Computed values

Calculations on CaMoTeO6 (space group P-421m) (compare: mixture) with PBEsol against the same mixture yield a PBEsol energy relative to the mixture of competing phases of 45 meV/atom.
With PBEsol against the same mixture, we obtain for HfMo8Ga (space group R-3m) (compare: mixture) a PBEsol energy relative to the mixture of competing phases of 70 meV/atom.